When SrZrNi2 (P4/mmm) is calculated with r²SCAN, the volume is 20 Å³ per atom.